KRuF6 (R-3m) was studied in r2SCAN (remark: has imaginary modes; without LO-TO splitting), where its highest zone-center phonon equals 656 cm-1.
tetragonal Mg2IrIn intermetallic (I-4m2) was studied in r2SCAN, where its mean interband ε2 from 800 to 2500 nm equals 13.
cubic VO (vanadium oxide) (F-43m) was studied in r2SCAN (remark: not the ground state), where its density equals 4.640 g/cm³, its mean distance to the nearest neighbour equals 1.981 Å, its lattice constant a equals 4.576 Å and its shortest distance from V to another atom equals 1.981 Å. Experimentally, VO (rock-salt, Fm-3m) has a density of 5.758 g/cm³ (287 K).
Within r2SCAN+rVV10 and PBEsol+U, monoclinic Co(SCN)2 (C2/m) is found to have a strongest infrared line of 2185 cm-1, a strongest infrared line's intensity of 1082 km/mol, a total infrared intensity of 1622 km/mol and a highest polar longitudinal frequency of 2198 cm-1.
Within HSE06, the (110) face of tetragonal V2RhPd2 intermetallic (I4/mmm) (5.7 Å thick film) is found to have a calculated band gap of 0.00 eV.
Within RPA+ on r2SCAN's orbitals, interstitial Li diffusion in wurtzite BeO (q = +1) (remark: this method missed its lab check) is found to have a migration barrier (within the (0 0 1) plane) of 1.50 eV.
Within rVV10, a nanosheet of tetragonal VTe4 (vanadium telluride) (P4/nbm) (N = 2 layers) is found to have a cleavage energy of 0.40 J/m2.
Within HSE06@PBE, the (001) monoclinic AlNbO4 surface (6.2 Å thick film) is found to have a calculated smallest direct gap of 5.750 eV.
Within r2SCAN+rVV10, CdZnTe2 (100) [zincblende (110)] covered by K2Pt (111), fit 2 is found to have a work of separation of 0.349 J/m², a shortest distance across of 2.64 Å and an interface dipole of -1.65 eV.
cubic Cs2CeI6 (cesium cerium iodide) (Fm-3m) was studied in r2SCAN+rVV10, where its formation energy equals -1.58 eV/atom.
rhombohedral BaCaPdZn intermetallic (R3m) was studied in r2SCAN+rVV10, where its mean Bader charge (Ba) equals 0.94 e, its mean Bader charge (Ca) equals 0.91 e, its mean Bader charge (Pd) equals -1.47 e and its mean Bader charge (Zn) equals -0.38 e.
Within r2SCAN, the (11-21) surface of NdCuIn (P-62m) (ending in CuIn over Nd and, on the other side, ending in 2 Cu over 2 Nd) is found to have a mean surface energy of 1.07 J/m² and a mean tensile surface stress averaged over directions of 1.1 N/m.